{"compound": "Y4HfRh5", "space_group": "P4/mmm", "method": "PBEsol", "volume of the unit cell [Å³]": 188.3, "number of atoms in the cell": 10}
{"compound": "AsBi4IO4", "space_group": "C2/m", "method": "MACE-MPA-0 (machine-learned potential)", "volume of the unit cell (20 atoms) [Å³]": 418.6, "volume per atom [Å³]": 20.93}
{"compound": "Cu2MgSi2Sr", "space_group": "P-3m1", "method": "PET-OMAD-S (machine-learned potential)", "volume of the unit cell (6 atoms) [Å³]": 107.2, "volume per atom [Å³]": 17.86}
{"compound": "Mo3Ti", "space_group": "Immm", "method": "r2SCAN", "volume of the unit cell [Å³]": 249.3, "number of formula units Z": 4, "volume per atom [Å³]": 15.58}
{"compound": "InPS3", "space_group": "C2/m", "method": "r²SCAN+D3(BJ)", "volume of the unit cell [Å³]": 430.3, "number of formula units Z": 4, "volume per atom [Å³]": 21.52}
{"compound": "BaIn4Pd4", "space_group": "I4/m", "method": "r2SCAN", "volume of the unit cell [Å³]": 433.3, "number of formula units Z": 2, "volume per atom [Å³]": 24.07}
{"compound": "GaH2Na", "space_group": "Cmcm", "method": "r2SCAN", "volume of the unit cell [Å³]": 228.1, "number of formula units Z": 4}
{"compound": "AlGaSe3", "space_group": "Cmc2_1", "method": "LDA", "volume of the unit cell [Å³]": 439.8, "number of formula units Z": 4}
{"compound": "TiNbO4", "space_group": "P-421m", "method": "SevenNet-l3i5 (machine-learned potential)", "volume of the unit cell (12 atoms) [Å³]": 138.5}
{"compound": "AgCa2Ga7", "space_group": "P-4m2", "method": "r2SCAN", "volume of the unit cell (10 atoms) [Å³]": 198.0}
{"compound": "Au4BaSr3", "space_group": "Im-3m", "method": "r2SCAN", "volume of the unit cell [Å³]": 457.8, "number of formula units Z": 2}
{"compound": "GaHf2Pt", "space_group": "Pmmm", "method": "MACE-MPA-0 (machine-learned potential)", "volume of the unit cell [Å³]": 72.81, "number of formula units Z": 1}